DFT results

compound & symmetry & method & calculated band gap [eV] \\
\hline
tetragonal Cu$_3$SbTe$_4$ & I-42m, tetragonal & hybrid DFT (HSE06) & 0.00 \\